DFT results

ordered Mg2.5Zn0.5N2 (space group Pmmn, orthorhombic), electron carriers / HSE06+SOC / Seebeck coefficient at 300 K and a carrier concentration of 1e+18 cm⁻³: -288 μV K⁻¹ / Seebeck coefficient at 300 K and a carrier concentration of 1e+19 cm⁻³: -116 μV K⁻¹ / Seebeck coefficient at 300 K and a carrier concentration of 1e+20 cm⁻³: -30 μV K⁻¹
CaC6 (space group R-3m, rhombohedral), electron carriers / HSE06+SOC / Seebeck coefficient at 300 K and a carrier concentration of 1e+18 cm⁻³: -2 μV K⁻¹ / Seebeck coefficient at 300 K and a carrier concentration of 1e+19 cm⁻³: -2 μV K⁻¹ / Seebeck coefficient at 300 K and a carrier concentration of 1e+20 cm⁻³: -2 μV K⁻¹ / Seebeck coefficient at 300 K and a carrier concentration of 1e+21 cm⁻³: -1 μV K⁻¹
Cu2P7 (space group C2/m), electrons / r²SCAN+SOC (remark: The undoped crystal's own electrons and holes change the coefficient by 10 μV/K or more up to 10¹⁹ per cm³ at 900 K, and the second set's often at heavier doping and lower temperature too. Those values hang on the gap, and on giving electrons and holes the same relaxation time. r2SCAN usually makes a gap too narrow) / Seebeck coefficient at 300 K and a carrier concentration of 1e+18 cm⁻³: -529 μV K⁻¹ / Seebeck coefficient at 300 K and a carrier concentration of 1e+19 cm⁻³: -335 μV K⁻¹ / Seebeck coefficient at 300 K and a carrier concentration of 1e+20 cm⁻³: -163 μV K⁻¹
stannite-type Cu2ZnSiTe4, electron carriers / r²SCAN+SOC (remark: The undoped crystal's own electrons and holes change the coefficient by 10 μV/K or more up to 10¹⁸ per cm³ at 600 K and up to 10¹⁹ at 900 K, and the second set's often at heavier doping and lower temperature too. Those values hang on the gap, and on giving electrons and holes the same relaxation time. r2SCAN usually makes a gap too narrow. HSE06 gives these bands a gap of 0.84 eV) / Seebeck coefficient at 300 K and a carrier concentration of 1e+18 cm⁻³: -370 μV K⁻¹ / Seebeck coefficient at 300 K and a carrier concentration of 1e+19 cm⁻³: -185 μV K⁻¹ / Seebeck coefficient at 300 K and a carrier concentration of 1e+20 cm⁻³: -63 μV K⁻¹
Sr4Ti3O10 (space group I4/mmm, tetragonal), electron carriers / r²SCAN+SOC / Seebeck coefficient at 300 K and a carrier concentration of 1e+18 cm⁻³: -532 μV K⁻¹ / Seebeck coefficient at 300 K and a carrier concentration of 1e+19 cm⁻³: -334 μV K⁻¹ / Seebeck coefficient at 300 K and a carrier concentration of 1e+20 cm⁻³: -141 μV K⁻¹ / Seebeck coefficient at 300 K and a carrier concentration of 1e+21 cm⁻³: -29 μV K⁻¹
BaSn3Te4 (space group Cmmm), electrons / HSE06+SOC / Seebeck coefficient at 300 K and a carrier concentration of 1e+18 cm⁻³: -231 μV K⁻¹ / Seebeck coefficient at 300 K and a carrier concentration of 1e+19 cm⁻³: -109 μV K⁻¹ / Seebeck coefficient at 300 K and a carrier concentration of 1e+20 cm⁻³: -60 μV K⁻¹
TmAgTe2 (space group P-421m, tetragonal), p-type conduction / r²SCAN+SOC (remark: The undoped crystal's own electrons and holes change the coefficient by 10 μV/K or more up to 10¹⁸ per cm³ at 900 K, and the second set's often at heavier doping and lower temperature too. Those values hang on the gap, and on giving electrons and holes the same relaxation time. r2SCAN usually makes a gap too narrow. In the DFT code and without spin-orbit coupling, HSE06 gives these bands a gap of 1.40 eV) / Seebeck coefficient at 300 K and a carrier concentration of 1e+18 cm⁻³: 393 μV K⁻¹ / Seebeck coefficient at 300 K and a carrier concentration of 1e+19 cm⁻³: 219 μV K⁻¹ / Seebeck coefficient at 300 K and a carrier concentration of 1e+20 cm⁻³: 96 μV K⁻¹ / Seebeck coefficient at 300 K and a carrier concentration of 1e+21 cm⁻³: 34 μV K⁻¹
Ba2RhTeO6 (space group R-3m, rhombohedral), electron carriers / r²SCAN+SOC (remark: The undoped crystal's own electrons and holes change the coefficient by 10 μV/K or more up to 10¹⁸ per cm³ at 600 K and up to 10¹⁹ at 900 K, and the second set's often at heavier doping and lower temperature too. Those values, of which some even have their sign reversed, hang on the gap, and on giving electrons and holes the same relaxation time. r2SCAN usually makes a gap too narrow. HSE06 gives these bands a gap of 1.47 eV) / Seebeck coefficient at 300 K and a carrier concentration of 1e+18 cm⁻³: -676 μV K⁻¹ / Seebeck coefficient at 300 K and a carrier concentration of 1e+19 cm⁻³: -478 μV K⁻¹ / Seebeck coefficient at 300 K and a carrier concentration of 1e+20 cm⁻³: -283 μV K⁻¹ / Seebeck coefficient at 300 K and a carrier concentration of 1e+21 cm⁻³: -99 μV K⁻¹
BaSi(AsO4)2 (space group C2/m, monoclinic), electron carriers / HSE06+SOC / Seebeck coefficient at 300 K and a carrier concentration of 1e+18 cm⁻³: -396 μV K⁻¹ / Seebeck coefficient at 300 K and a carrier concentration of 1e+19 cm⁻³: -206 μV K⁻¹ / Seebeck coefficient at 300 K and a carrier concentration of 1e+20 cm⁻³: -65 μV K⁻¹
SnTaF7 (space group P21/m, monoclinic), electron carriers / r²SCAN+SOC (remark: The electrons are so heavy that they may hop rather than move in bands, which the calculation assumes) / Seebeck coefficient at 300 K and a carrier concentration of 1e+18 cm⁻³: -678 μV K⁻¹ / Seebeck coefficient at 300 K and a carrier concentration of 1e+19 cm⁻³: -481 μV K⁻¹ / Seebeck coefficient at 300 K and a carrier concentration of 1e+20 cm⁻³: -287 μV K⁻¹ / Seebeck coefficient at 300 K and a carrier concentration of 1e+21 cm⁻³: -120 μV K⁻¹
PrAlO3 (space group Pm-3m, cubic), p-type conduction / HSE06 / Seebeck coefficient at 300 K and a carrier concentration of 1e+18 cm⁻³: 633 μV K⁻¹ / Seebeck coefficient at 300 K and a carrier concentration of 1e+19 cm⁻³: 435 μV K⁻¹ / Seebeck coefficient at 300 K and a carrier concentration of 1e+20 cm⁻³: 243 μV K⁻¹ / Seebeck coefficient at 300 K and a carrier concentration of 1e+21 cm⁻³: 89 μV K⁻¹
Cu2HgSnTe3Se (space group Cm), electrons / r²SCAN+SOC (remark: The undoped crystal's own electrons and holes change the coefficient by 10 μV/K or more up to 10¹⁹ per cm³ at 300 K, up to 10²⁰ at 600 K and up to 10²⁰ at 900 K, and the second set's often at heavier doping and lower temperature too. Those values, of which some even have their sign reversed, hang on the overlap, and on giving electrons and holes the same relaxation time. r2SCAN can close a real gap. HSE06 gives these bands a gap of 0.15 eV) / Seebeck coefficient at 300 K and a carrier concentration of 1e+18 cm⁻³: 6 μV K⁻¹ / Seebeck coefficient at 300 K and a carrier concentration of 1e+19 cm⁻³: 1 μV K⁻¹ / Seebeck coefficient at 300 K and a carrier concentration of 1e+20 cm⁻³: -44 μV K⁻¹ / Seebeck coefficient at 300 K and a carrier concentration of 1e+21 cm⁻³: -16 μV K⁻¹
Mg6Sn2Si (space group Immm), holes / HSE06+SOC / Seebeck coefficient at 300 K and a carrier concentration of 1e+18 cm⁻³: 399 μV K⁻¹ / Seebeck coefficient at 300 K and a carrier concentration of 1e+19 cm⁻³: 230 μV K⁻¹ / Seebeck coefficient at 300 K and a carrier concentration of 1e+20 cm⁻³: 107 μV K⁻¹ / Seebeck coefficient at 300 K and a carrier concentration of 1e+21 cm⁻³: 34 μV K⁻¹
Hf2N2Se (space group P63/mmc, hexagonal), electron carriers / HSE06+SOC / Seebeck coefficient at 300 K and a carrier concentration of 1e+18 cm⁻³: -445 μV K⁻¹ / Seebeck coefficient at 300 K and a carrier concentration of 1e+19 cm⁻³: -252 μV K⁻¹ / Seebeck coefficient at 300 K and a carrier concentration of 1e+20 cm⁻³: -92 μV K⁻¹ / Seebeck coefficient at 300 K and a carrier concentration of 1e+21 cm⁻³: -23 μV K⁻¹
Bi12SnO20 (space group I23, cubic), electron carriers / HSE06+SOC / Seebeck coefficient at 300 K and a carrier concentration of 1e+18 cm⁻³: -539 μV K⁻¹ / Seebeck coefficient at 300 K and a carrier concentration of 1e+19 cm⁻³: -342 μV K⁻¹ / Seebeck coefficient at 300 K and a carrier concentration of 1e+20 cm⁻³: -160 μV K⁻¹ / Seebeck coefficient at 300 K and a carrier concentration of 1e+21 cm⁻³: -43 μV K⁻¹
Ca3Ga4O9 (space group Cmm2, orthorhombic), electron carriers / r²SCAN+SOC / Seebeck coefficient at 300 K and a carrier concentration of 1e+18 cm⁻³: -369 μV K⁻¹ / Seebeck coefficient at 300 K and a carrier concentration of 1e+19 cm⁻³: -182 μV K⁻¹ / Seebeck coefficient at 300 K and a carrier concentration of 1e+20 cm⁻³: -54 μV K⁻¹
Ca2Mg2As2O (space group I4/mmm), electrons / r²SCAN+SOC / Seebeck coefficient at 300 K and a carrier concentration of 1e+18 cm⁻³: -359 μV K⁻¹ / Seebeck coefficient at 300 K and a carrier concentration of 1e+19 cm⁻³: -174 μV K⁻¹ / Seebeck coefficient at 300 K and a carrier concentration of 1e+20 cm⁻³: -52 μV K⁻¹
Ba3B2N4 (space group P212121, orthorhombic), p-type conduction / r²SCAN+SOC (remark: The holes are so heavy that they may hop rather than move in bands, which the calculation assumes) / Seebeck coefficient at 300 K and a carrier concentration of 1e+18 cm⁻³: 753 μV K⁻¹ / Seebeck coefficient at 300 K and a carrier concentration of 1e+19 cm⁻³: 555 μV K⁻¹ / Seebeck coefficient at 300 K and a carrier concentration of 1e+20 cm⁻³: 357 μV K⁻¹ / Seebeck coefficient at 300 K and a carrier concentration of 1e+21 cm⁻³: 160 μV K⁻¹
LaY15O24 (space group C2, monoclinic), electron carriers / r²SCAN+SOC / Seebeck coefficient at 300 K and a carrier concentration of 1e+18 cm⁻³: -424 μV K⁻¹ / Seebeck coefficient at 300 K and a carrier concentration of 1e+19 cm⁻³: -232 μV K⁻¹ / Seebeck coefficient at 300 K and a carrier concentration of 1e+20 cm⁻³: -80 μV K⁻¹ / Seebeck coefficient at 300 K and a carrier concentration of 1e+21 cm⁻³: -4 μV K⁻¹
Ge3Sb2O9 (space group P63/m, hexagonal), p-type conduction / HSE06+SOC / Seebeck coefficient at 300 K and a carrier concentration of 1e+18 cm⁻³: 551 μV K⁻¹ / Seebeck coefficient at 300 K and a carrier concentration of 1e+19 cm⁻³: 354 μV K⁻¹ / Seebeck coefficient at 300 K and a carrier concentration of 1e+20 cm⁻³: 169 μV K⁻¹
C4H7InO5 (space group Cmcm, orthorhombic), electron carriers / r²SCAN+SOC / Seebeck coefficient at 300 K and a carrier concentration of 1e+18 cm⁻³: -466 μV K⁻¹ / Seebeck coefficient at 300 K and a carrier concentration of 1e+19 cm⁻³: -271 μV K⁻¹ / Seebeck coefficient at 300 K and a carrier concentration of 1e+20 cm⁻³: -105 μV K⁻¹ / Seebeck coefficient at 300 K and a carrier concentration of 1e+21 cm⁻³: -19 μV K⁻¹
Lu3BiO3 (space group C2/m, monoclinic), electron carriers / r²SCAN+SOC (remark: The undoped crystal's own electrons and holes change the coefficient by 10 μV/K or more up to 10¹⁹ per cm³ at 300 K, up to 10²⁰ at 600 K and up to 10²¹ at 900 K, and the second set's often at heavier doping and lower temperature too. Those values, of which some even have their sign reversed, hang on the gap, and on giving electrons and holes the same relaxation time. r2SCAN usually makes a gap too narrow. HSE06 gives these bands a gap of 0.48 eV) / Seebeck coefficient at 300 K and a carrier concentration of 1e+18 cm⁻³: 288 μV K⁻¹ / Seebeck coefficient at 300 K and a carrier concentration of 1e+19 cm⁻³: -435 μV K⁻¹ / Seebeck coefficient at 300 K and a carrier concentration of 1e+20 cm⁻³: -305 μV K⁻¹ / Seebeck coefficient at 300 K and a carrier concentration of 1e+21 cm⁻³: -106 μV K⁻¹
La3Ga3Al2SnO14 (space group P321, trigonal), p-type conduction / r²SCAN+SOC / Seebeck coefficient at 300 K and a carrier concentration of 1e+18 cm⁻³: 726 μV K⁻¹ / Seebeck coefficient at 300 K and a carrier concentration of 1e+19 cm⁻³: 528 μV K⁻¹ / Seebeck coefficient at 300 K and a carrier concentration of 1e+20 cm⁻³: 331 μV K⁻¹ / Seebeck coefficient at 300 K and a carrier concentration of 1e+21 cm⁻³: 148 μV K⁻¹
MgOs3B4 (space group Cmcm, orthorhombic), p-type conduction / HSE06+SOC / Seebeck coefficient at 300 K and a carrier concentration of 1e+18 cm⁻³: -1 μV K⁻¹ / Seebeck coefficient at 300 K and a carrier concentration of 1e+19 cm⁻³: -1 μV K⁻¹ / Seebeck coefficient at 300 K and a carrier concentration of 1e+20 cm⁻³: -1 μV K⁻¹ / Seebeck coefficient at 300 K and a carrier concentration of 1e+21 cm⁻³: -5 μV K⁻¹